DFT results

* MoPt<sub>3</sub> (No. 166): DFT (r2SCAN) unit-cell volume (hexagonal axes, Z = 3) 183.4 Å³
* KZn2AlS4 (potassium zinc aluminum sulfide) (I-42m): DFT (PBEsol) unit-cell volume (16 atoms) 349.2 Å³, volume per atom 21.82 Å³
* Ba<sub>3</sub>HfZr<sub>2</sub>P<sub>6</sub> (No. 12): DFT (PBEsol) unit-cell volume 569.8 Å³, number of formula units Z 2
* BaHf<sub>2</sub>CuP<sub>4</sub> (No. 63): DFT (r2SCAN) unit-cell volume 667.2 Å³, number of formula units Z 4, volume per atom 20.85 Å³